At the DFT-r2SCAN level, La2ScPd4Al3 (space group P-4m2) shows a number of electrons in occupied 5d states per La atom of 2.1, a band center ε_5d − EF of occupied La states of -2.16 eV, a number of electrons in occupied 4f states per La atom of 0.1, a band center ε_4f − EF of occupied La states of -1.92 eV, a number of electrons in occupied 3d states per Sc atom of 1.7 and a band center ε_3d − EF of occupied Sc states of -2.02 eV.
At the r2SCAN+D3(BJ) level, ScHCl (space group R3̄m, rhombohedral) shows an electronic DOS in a window of about ±0.4 eV centered on the Fermi energy of 0.247 states/eV per atom.
According to r2SCAN + spin-orbit coupling, SnIn₂CdAs₄ (space group I4̄2m, tetragonal) (remark: The undoped crystal's own electrons and holes change the coefficient by 10 μV/K or more up to 10¹⁹ per cm³ at 300 K, up to 10¹⁹ at 600 K and up to 10²⁰ at 900 K, and the second set's often at heavier doping and lower temperature too. Those values, of which some even have their sign reversed, hang on the gap, and on giving electrons and holes the same relaxation time. r2SCAN usually makes a gap too narrow. HSE06 gives these bands a gap of 0.30 eV) has an intrinsic σ/τ along the a axis at room temperature of 0.30 ×10¹⁸ per Ω m s, an intrinsic σ/τ along the a axis at 600 K of 0.87 ×10¹⁸ per Ω m s, an intrinsic σ/τ along the a axis at 900 K of 1.7 ×10¹⁸ per Ω m s, a σc/τ (undoped, 300 K) of 0.37 ×10¹⁸ per Ω m s, a σc/τ (undoped, 600 K) of 1.0 ×10¹⁸ per Ω m s and a σc/τ (undoped, 900 K) of 1.9 ×10¹⁸ per Ω m s.
According to DFT-r2SCAN, titanium monotelluride (space group Pnma, orthorhombic) has a single-crystal elastic constant C44 of 37.7 GPa, a single-crystal elastic constant C55 of 66.9 GPa and a single-crystal elastic constant C66 of 73.1 GPa.
According to DFT-r2SCAN, BaSi₆ (space group Cmcm, orthorhombic) has a resistivity at room temperature with current parallel to a of 13 uOhm cm, a b-axis resistivity at room temperature of 99 uOhm cm and an electrical resistivity along the c axis at room temperature of 120 uOhm cm.
According to r2SCAN with HSE06 band edges, an indium monovacancy in thortveitite-type indium disilicate (at the defect's most favorable μ limit) has a defect formation energy at the valence band maximum (q = +2) of 5.04 eV, a defect formation energy at the valence band maximum (q = +1) of 5.90 eV, a defect formation energy at the valence band maximum (q = 0) of 7.39 eV, a defect formation energy at the valence band maximum (q = -2) of 10.50 eV and a defect formation energy at the valence band maximum (q = -3) of 13.61 eV.
At the r2SCAN+U level, SrMn3Cr4O12 (space group Im-3) shows a magnetization M of 1.15 μB per atom.
According to DFT-r2SCAN, Ba2AuZn7 (space group P-4m2) has an electronic density of states N(EF) with SO coupling of 0.61 per eV per atom.